Computed values

r²SCAN+rVV10 gives UTeBr [Pmmn] a nearest-neighbour U–Br distance of 2.93 Å and a nearest-neighbour U–Te distance of 3.14 Å.
r²SCAN predicts that AgPdTi2F11 [C2/m] has a nearest-neighbour Ti–F distance of 1.80 Å, a nearest-neighbour Pd–F distance of 2.16 Å and a nearest-neighbour Ag–F distance of 2.30 Å.
r²SCAN+U predicts that yttrium neptunium oxide (YNp2O6) [P-1, #2] has a nearest-neighbour Np–O distance of 2.08 Å and a nearest-neighbour Y–O distance of 2.33 Å.
r²SCAN predicts that lanthanum gallium silicide (La2GaSi2) [C2/m, #12] has a first-neighbor distance r(Si–Si) of 2.34 Å, a nearest-neighbour Ga–Si distance of 2.42 Å and a nearest-neighbour La–Si distance of 3.13 Å.